Simulation summary

1. Ca2AgO2(AsO4) (space group Cmc21): r2SCAN meta-GGA hole mass along the a-axis 3.2 m_e, mh* (∥ b) 3.5 m_e, c-axis hole effective mass 3.6 m_e
2. CaCuScTe3 (space group Cmcm, no. 63): r²SCAN+rVV10 hole mass along the a-axis 0.36 m_e, c-axis hole effective mass 0.36 m_e, mh* (∥ b) 1.2 m_e
3. CaZrO3 (space group Pnma, no. 62): r2SCAN meta-GGA hole mass along the a-axis 1.2 m_e, mh* (∥ b) 2.6 m_e, c-axis hole effective mass 3.0 m_e
4. RbInF4·2H2O (space group C2/c, no. 15): r2SCAN meta-GGA hole effective mass at 15° from the normal to the bc plane 4.5 m_e, hole mass 15° off the c-axis 16 m_e, mh* (∥ b) 19 m_e